Simulation summary

2H-SiC in P6₃mc, temperature: 300, bands: hse06, carriers: holes, doping: 19 | phonons at Γ and the response to a field (r²SCAN) | low-frequency dielectric constant used as input to AMSET 10.0 | polar phonon effective energy ħω_eff 121 meV
BaPo in P6₃/mmc, temperature: 900, bands: hse06, carriers: electrons, doping: 19 | phonons at Γ and the response to a field (r²SCAN+rVV10) | low-frequency dielectric constant used as input to AMSET 11.9 | polar phonon effective energy ħω_eff 15 meV
monoclinic Cu₂SiS₃ | phonons at Γ and the response to a field (r²SCAN+rVV10) | low-frequency dielectric constant used as input to AMSET 9.7 | polar phonon effective energy ħω_eff 49 meV
Ag2BeGeSe4 in I-4 | phonons at Γ and the response to a field (r²SCAN) | low-frequency dielectric constant used as input to AMSET 10.7 | polar phonon effective energy ħω_eff 23 meV
calcium lead selenide (Ca₃PbSe₄) in Pm-3m | phonons at Γ and the response to a field (r²SCAN+rVV10) | low-frequency dielectric constant used as input to AMSET 21.6 | polar phonon effective energy ħω_eff 23 meV
bismuth gallium sulfide (BiGa₂S₄) in P4/nnc, temperature: 600, bands: hse06, carriers: electrons, doping: 19 | phonons at Γ and the response to a field (r²SCAN+rVV10) | low-frequency dielectric constant used as input to AMSET 14.3 | polar phonon effective energy ħω_eff 29 meV
CdSiSb₂ in I-42d | phonons at Γ and the response to a field (r²SCAN+rVV10) | low-frequency dielectric constant used as input to AMSET 16.0 | polar phonon effective energy ħω_eff 18 meV
copper scandium selenide (Cu₅Sc₃Se₇) in P3, temperature: 300, bands: hse06, carriers: electrons, doping: 19 | phonons at Γ and the response to a field (r²SCAN+rVV10) | low-frequency dielectric constant used as input to AMSET 21.2 | polar phonon effective energy ħω_eff 29 meV